Calculated properties

Compound, System, Theory, Remark, Highest stable charge state q_max [e], Lower limit of the stable charge-state range [e]
Si, single vacancy neighboring a single vacancy, DFT-HSE06, shallow levels aren't counted, 1, -2